Simulation summary

| Compound | Symmetry | Method | Result |
|---|---|---|---|
| ThCuAsO | P4/nmm | r2SCAN | unit cell volume 132.9 Å³; number of formula units Z 2 |
| Cu2HfO5 | C2/m | r2SCAN | unit cell volume 376.0 Å³; number of formula units Z 4; volume per atom 11.75 Å³ |
| Ag3AuS2 | R32 | PBEsol | unit cell volume (hexagonal axes, Z = 3) 408.8 Å³; volume per atom 22.71 Å³ |
| Ra2Zr6N9 | P-3 | r2SCAN | unit cell volume 385.7 Å³; number of formula units Z 1 |
| K2CaTe2 | Ibam | PBEsol | unit cell volume 834.7 Å³; number of atoms in the cell 20; volume per atom 41.74 Å³ |
| ZrSSe | P3m1 | optB88-vdW | unit cell volume (3 atoms) 72.71 Å³ |
| Ag2CdSiTe4 | I-4 | HSE06+D3 | unit cell volume 479.8 Å³; number of atoms in the cell 16 |
| ordered Hf0.5Ti0.5Ag | P4mm | LDA | unit cell volume 68.20 Å³; number of atoms in the cell 4; volume per atom 17.05 Å³ |
| SiP | C2/m | r²SCAN+rVV10 | unit cell volume 497.0 Å³; number of formula units Z 12; volume per atom 20.71 Å³ |
| CaEu2H6 | P-62m | r²SCAN+rVV10 | unit cell volume 112.1 Å³; number of atoms in the cell 9; volume per atom 12.46 Å³ |
| Ga4Se3S | Pm | r²SCAN+D3(BJ)-ATM | unit cell volume 192.0 Å³; number of atoms in the cell 8; volume per atom 24.00 Å³ |
| Tl2Sb2TeSe2S | P-1 | vdW-DF-cx | unit cell volume 471.8 Å³; number of atoms in the cell 16 |
| NaGaC | P4/nmm | r2SCAN | unit cell volume 82.38 Å³; number of atoms in the cell 6 |
| iron(II) diphosphate (Fe2P2O7) | C2/m | PBEsol | unit cell volume (Z = 2) 239.6 Å³; volume per atom 10.89 Å³ |
| As3P | R-3m | PET-OMAD-S (machine-learned potential) | unit cell volume (hexagonal axes) 471.6 Å³; number of formula units Z 6 |
| CuIn2SnO6 | P-6m2 | MACE-MPA-0 (machine-learned potential) | unit cell volume 129.5 Å³; number of formula units Z 1 |